Within DFT-r2SCAN, the magnesium beryllium phosphide MgBe$_2$P$_2$ (P$\bar{3}$m1) (at 600 K) is found to have a lattice component of thermal conductivity (κ$_l$) of 6.0 W m-1 K-1, a lattice thermal conductivity κ$_{pure}$ of isotopically pure material of 6.1 W m-1 K-1, a κ$_L$ at 100 nm grain size of 5.1 W m-1 K-1, a thermal diffusivity due to phonons of 2.2 mm²/s, a C$_V$/V of 2.73 MJ/(m³ K) and a heat-capacity-weighted anharmonic phonon linewidth as a percentage of frequency of 2.8.

the barium titanium tantalum oxide Ba$_4$TiTa$_3$O$_{12}$ (P4/mmm) was studied in DFT-r2SCAN, where its calculated band gap E$_g$ equals 0.00 eV.

Within DFT-r2SCAN, intermetallic NaZrPd$_6$ (P4/mmm) is found to have a net magnetization of 0.00 μB/atom.

intermetallic La$_6$Zn$_5$Sn (Cmmm) was studied in DFT-r2SCAN, where its elastic constant C$_{44}$ equals 29.8 GPa, its elastic constant C$_{55}$ equals 33.2 GPa and its elastic constant C$_{66}$ equals 11.3 GPa.

Tl2W2O7 (P21/c) was studied in DFT-r2SCAN, where its G-modulus equals 26 GPa and its Young's modulus equals 69 GPa.

Within MACE-MPA-0 (machine-learned potential), intermetallic Mn$_5$Ni$_6$Al (Immm) (remark: without LO-TO splitting) is found to have a highest Γ-point phonon frequency of 303 cm-1.

intermetallic Sr$_3$Zn$_7$Al$_2$ (R$\bar{3}$m) was studied in DFT-r2SCAN, where its mean atomic volume equals 20.5 A^3/atom.

C9H17NO3 (P21) was studied in r2SCAN+rVV10, where its ⟨q$_{Bader}$⟩(C) equals 0.39 e, its ⟨q$_{Bader}$⟩(H) equals 0.09 e, its ⟨q$_{Bader}$⟩(O) equals -1.26 e and its ⟨q$_{Bader}$⟩(N) equals -1.30 e.

LaO(NO$_3$) (Pcca) was studied in r2SCAN and r2SCAN+rVV10, where its electronic contribution to the dielectric constant equals 3.47, its ionic contribution to the dielectric constant equals 7.15, its RI equals 1.86, its birefringence Δn equals 0.037, its normal-incidence reflectance below the band gap equals 0.091 and its optical polarizability equals 8.23 Å³ per formula unit.

H$_4$Hg$_2$As$_2$BrCl (Pmm2) was studied in rev-vdW-DF2, where its mean atomic volume equals 21.4 A^3/atom.

Experimentally, TeO3 (R-3c) has a density of 5.08 g/cm³ (288 to 298 K) and a formation enthalpy of -348 kJ/mol (298 K). Within r2SCAN+rVV10, TeO3 (C2/m) is found to have an energy above the convex hull of 72 meV atom⁻¹, a cohesive energy of 3.71 eV/atom, a ρ of 5.39 g cm⁻³ and a DFT+SOC formation energy of -0.926 eV/atom.

Within DFT-r2SCAN, PrScO3 (Pnma) (remark: without LO-TO splitting) is found to have a highest Γ-point phonon frequency of 670 cm-1.

Within r2SCAN with spin–orbit coupling, the lanthanum nickel antimonide LaNiSb (F$\bar{4}$3m) is found to have a band gap E$_g$ including spin-orbit coupling (r2SCAN) of 0.54 eV.

the magnesium cobalt fluoride Mg$_2$CoF$_6$ (R3) (at 300 K) was studied in r2SCAN+U, where its lattice component of thermal conductivity (κ$_l$) equals 6.1 W m-1 K-1, its lattice thermal conductivity κ$_{pure}$ of isotopically pure material equals 6.1 W m-1 K-1, its κ$_L$ at 100 nm grain size equals 4.1 W m-1 K-1, its thermal diffusivity due to phonons equals 2.1 mm²/s, its C$_V$/V equals 2.85 MJ/(m³ K) and its heat-capacity-weighted anharmonic phonon linewidth as a percentage of frequency equals 2.1.

the zinc manganese chromium sulfide ZnMnCr$_4$S$_8$ (F$\bar{4}$3m) was studied in DFT-r2SCAN, where its electron effective mass m$_n$* (density of states) equals 0.22 mₑ, its electron effective density of states (Nc) at 300 K equals 2.6e+18 cm^-3, its energy of the next same-spin conduction band above the lowest conduction band equals 0.37 eV, its energy separation to the opposite-spin conduction band minimum equals 0.23 eV, its m$_h$* equals 0.73 mₑ and its DOS effective mass m*$_{DOS}$ (holes) equals 1.2 mₑ.

Within SevenNet-l3i5 (machine-learned potential), intermetallic Ta$_5$Nb (P$\bar{3}$m1) (-0.75% uniaxial strain along [0001]) is found to have a mean atomic volume of 18.3 A^3/atom.